[DFT-r2SCAN] NZr₄ (Cmce): cell volume V = 390.6 Å³, number of formula units Z = 4
[CHGNet 0.3.0 (machine-learned potential)] CeO₃Sr (P3m1): cell volume V = 79.06 Å³, number of atoms in the cell = 5, volume per atom = 15.81 Å³
[PET-OMAD-S (machine-learned potential)] MgO₂Zn (P4̄m2): cell volume V = 47.47 Å³, number of formula units Z = 1
[HSE12s] IrRh₅VW (Amm2): cell volume V (Z = 2) = 215.1 Å³, volume per atom = 13.45 Å³
[DFT-r2SCAN] BaLa2Ni9 (R-3m): cell volume V (hexagonal axes, 36 atoms) = 553.7 Å³
[DFT-r2SCAN] AsCa₆ (R3̄m): cell volume V (hexagonal axes, 21 atoms) = 872.1 Å³
[DFT-PBEsol] FeGe₂Mn (P4/mmm): cell volume V (Z = 1) = 47.40 Å³
[DFT-PBEsol] AgIn₇ (P6̄m2): cell volume V (8 atoms) = 195.1 Å³
[vdW-DF-C09] AgY₄Zn (P4/mmm): cell volume V (6 atoms) = 151.3 Å³
[SevenNet-0 (machine-learned potential)] CdFMgN (P3m1): cell volume V (4 atoms) = 63.32 Å³
[OFR2] CuGaPt₂ (P4/mmm): cell volume V (4 atoms) = 55.21 Å³
[DFT-PBEsol] B₂GaP₃ (P3m1): cell volume V = 84.82 Å³, number of formula units Z = 1, volume per atom = 14.14 Å³
[DFT-r2SCAN] NiRuBeSi (F-43m): cell volume V = 170.7 Å³, number of formula units Z = 4
[PET-OMAD-S (machine-learned potential)] In3AlGa2N6 (Cm): cell volume V = 318.1 Å³, number of formula units Z = 2
[r2SCAN+rVV10] MgSbS2Br (C2/m): cell volume V = 464.4 Å³, number of atoms in the cell = 20
[r2SCAN0] CdI2-type Cl₂Ti: cell volume V = 72.84 Å³, number of atoms in the cell = 3
[DFT-r2SCAN] DyAs (Fm-3m): cell volume V = 195.4 Å³, number of atoms in the cell = 8
[DFT-r2SCAN] BiKO₆Ti₂ (I4mm): cell volume V = 260.2 Å³, number of formula units Z = 2
[DFT-r2SCAN] HfMgO₃ (R3c): cell volume V (hexagonal axes, Z = 6) = 340.8 Å³
[PET-MAD-S 1.6+D3(BJ) (machine-learned potential)] alpha-BiF₃: cell volume V = 184.3 Å³, number of atoms in the cell = 16
[SevenNet-0 (machine-learned potential)] AlFeMoV (P4mm): cell volume V (Z = 1) = 55.12 Å³
[DFT-r2SCAN] AgAs₂La (Pnma): cell volume V (16 atoms) = 366.2 Å³, volume per atom = 22.89 Å³
[DFT-PBEsol] SeSn₄Te₃ (Pm3̄m): cell volume V (8 atoms) = 237.0 Å³, volume per atom = 29.63 Å³
[MACE-MPA-0 (machine-learned potential)] NiSb₂Tb (P4/nmm): cell volume V (8 atoms) = 181.1 Å³, volume per atom = 22.63 Å³
[r2SCAN+rVV10] Bi3In3Se8 (R-3m): cell volume V (hexagonal axes) = 1257 Å³, number of formula units Z = 3, volume per atom = 29.94 Å³
[DFT-PBEsol] Fe2CoGa (F-43m): cell volume V = 179.0 Å³, number of atoms in the cell = 16, volume per atom = 11.19 Å³
[PET-OMAD-S (machine-learned potential)] C₃Hf₂NTi₂ (R3̄m): cell volume V (hexagonal axes, Z = 3) = 262.2 Å³
[DFT-r2SCAN] LaLuO3 (P3m1): cell volume V (Z = 1) = 72.96 Å³
[DFT-r2SCAN] Y3Cu7Al2 (R-3m): cell volume V (hexagonal axes) = 582.1 Å³, number of atoms in the cell = 36
[DFT-PBEsol] Co₂Ga₂IrMn₂Pd (P4̄m2): cell volume V (Z = 1) = 102.1 Å³
[DFT-HSE06] HoO₄P (I4₁/amd): cell volume V = 283.4 Å³, number of atoms in the cell = 24
[DFT-PBEsol] In₄LaPd (Cmcm): cell volume V (24 atoms) = 561.2 Å³